Calculated properties

Compound & Space group & System & Functional & Result \\
\hline
Sr2Ta2O7 & Fd-3m & p-type conduction & r2SCAN + spin-orbit coupling & Seebeck coefficient at 600 K and a carrier concentration of 1e+18 cm⁻³ 758 uV/K; Seebeck coefficient at 600 K and a carrier concentration of 1e+19 cm⁻³ 560 uV/K; Seebeck coefficient at 600 K and a carrier concentration of 1e+20 cm⁻³ 363 uV/K; Seebeck coefficient at 600 K and a carrier concentration of 1e+21 cm⁻³ 174 uV/K \\
CaTe2F10 & C2/c & p-type conduction & HSE06 + spin-orbit coupling & Seebeck coefficient at 600 K and a carrier concentration of 1e+18 cm⁻³ 786 uV/K; Seebeck coefficient at 600 K and a carrier concentration of 1e+19 cm⁻³ 588 uV/K; Seebeck coefficient at 600 K and a carrier concentration of 1e+20 cm⁻³ 391 uV/K; Seebeck coefficient at 600 K and a carrier concentration of 1e+21 cm⁻³ 203 uV/K \\
BaCa2S3 & P-3m1 & p-type conduction & r2SCAN + spin-orbit coupling & Seebeck coefficient at 600 K and a carrier concentration of 1e+18 cm⁻³ 630 uV/K; Seebeck coefficient at 600 K and a carrier concentration of 1e+19 cm⁻³ 433 uV/K; Seebeck coefficient at 600 K and a carrier concentration of 1e+20 cm⁻³ 250 uV/K; Seebeck coefficient at 600 K and a carrier concentration of 1e+21 cm⁻³ 107 uV/K \\
K2PtCl4 & P4/mmm & p-type conduction & r2SCAN + spin-orbit coupling & Seebeck coefficient at 600 K and a carrier concentration of 1e+18 cm⁻³ 777 uV/K; Seebeck coefficient at 600 K and a carrier concentration of 1e+19 cm⁻³ 578 uV/K; Seebeck coefficient at 600 K and a carrier concentration of 1e+20 cm⁻³ 380 uV/K; Seebeck coefficient at 600 K and a carrier concentration of 1e+21 cm⁻³ 178 uV/K \\
Na3BeAlSi2O8 & P21212 & p-type conduction & HSE06 + spin-orbit coupling & Seebeck coefficient at 600 K and a carrier concentration of 1e+18 cm⁻³ 820 uV/K; Seebeck coefficient at 600 K and a carrier concentration of 1e+19 cm⁻³ 622 uV/K; Seebeck coefficient at 600 K and a carrier concentration of 1e+20 cm⁻³ 423 uV/K; Seebeck coefficient at 600 K and a carrier concentration of 1e+21 cm⁻³ 220 uV/K \\
La3SnO6 & Cmc21 & conduction-band electrons & HSE06 + spin-orbit coupling & Seebeck coefficient at 600 K and a carrier concentration of 1e+18 cm⁻³ 1 uV/K; Seebeck coefficient at 600 K and a carrier concentration of 1e+19 cm⁻³ 0 uV/K; Seebeck coefficient at 600 K and a carrier concentration of 1e+20 cm⁻³ -4 uV/K; Seebeck coefficient at 600 K and a carrier concentration of 1e+21 cm⁻³ 5 uV/K \\
AgHg2InTe4 & I-42m & p-type conduction & HSE06 + spin-orbit coupling & Seebeck coefficient at 600 K and a carrier concentration of 1e+18 cm⁻³ 75 uV/K; Seebeck coefficient at 600 K and a carrier concentration of 1e+19 cm⁻³ 322 uV/K; Seebeck coefficient at 600 K and a carrier concentration of 1e+20 cm⁻³ 157 uV/K; Seebeck coefficient at 600 K and a carrier concentration of 1e+21 cm⁻³ 54 uV/K \\
La2WN4 & Fddd & conduction-band electrons & HSE06 + spin-orbit coupling & Seebeck coefficient at 600 K and a carrier concentration of 1e+18 cm⁻³ -477 uV/K; Seebeck coefficient at 600 K and a carrier concentration of 1e+19 cm⁻³ -282 uV/K; Seebeck coefficient at 600 K and a carrier concentration of 1e+20 cm⁻³ -114 uV/K \\